Calculated properties

1. zinc-blende SiC, boron–phosphorus defect pair (B(Si)–P(Si)): r²SCAN (remark: at or just beyond a band edge in HSE06) E(0/+) - E_VBM -0.26 eV